According to r²SCAN+rVV10, cubic Ba₄Bi₃ (space group I4̄3d, No. 220) has a unit cell volume (Z = 4) of 1189 Å³.